Boltzmann equation in PET-MAD, on a structure that the potential relaxed and DFT didn't run on Lu₂IBr₅ (space group #22), temperature: 300 finished: share of the lattice thermal conductivity that is tunnelling between modes at 300 K by the Boltzmann equation in a learned potential = 18.83 %, share of the heat-carrying phonons' scattering that is by four-phonon collisions at 300 K by the Boltzmann equation in a learned potential = 20.2 %, free path beyond which half of the heat is carried at 300 K by the Boltzmann equation in a learned potential = 18.7 nm, lattice thermal conductivity along a at 300 K by the Boltzmann equation in a learned potential = 0.43 W/(m K), lattice thermal conductivity along b at 300 K by the Boltzmann equation in a learned potential = 0.47 W/(m K), lattice thermal conductivity along c at 300 K by the Boltzmann equation in a learned potential = 0.51 W/(m K)
Boltzmann equation in PET-OMat, on a structure that the potential relaxed and DFT didn't run on CeThO₄ (space group #166), temperature: 300 finished: share of the lattice thermal conductivity that is tunnelling between modes at 300 K by the Boltzmann equation in a learned potential = 6.98 %, share of the heat-carrying phonons' scattering that is by four-phonon collisions at 300 K by the Boltzmann equation in a learned potential = 4.2 %, free path beyond which half of the heat is carried at 300 K by the Boltzmann equation in a learned potential = 13.5 nm, lattice thermal conductivity along a at 300 K by the Boltzmann equation in a learned potential = 8.04 W/(m K), lattice thermal conductivity along b at 300 K by the Boltzmann equation in a learned potential = 8.04 W/(m K), lattice thermal conductivity along c at 300 K by the Boltzmann equation in a learned potential = 8.21 W/(m K)
Boltzmann equation in PET-MAD, on a structure that the potential relaxed and DFT didn't run on CuTaO₃ (space group #12), temperature: 300 finished: share of the lattice thermal conductivity that is tunnelling between modes at 300 K by the Boltzmann equation in a learned potential = 11.00 %, share of the heat-carrying phonons' scattering that is by four-phonon collisions at 300 K by the Boltzmann equation in a learned potential = 13.0 %, free path beyond which half of the heat is carried at 300 K by the Boltzmann equation in a learned potential = 33.0 nm, lattice thermal conductivity along a at 300 K by the Boltzmann equation in a learned potential = 2.81 W/(m K), lattice thermal conductivity along b at 300 K by the Boltzmann equation in a learned potential = 2.46 W/(m K), lattice thermal conductivity along c at 300 K by the Boltzmann equation in a learned potential = 3.20 W/(m K)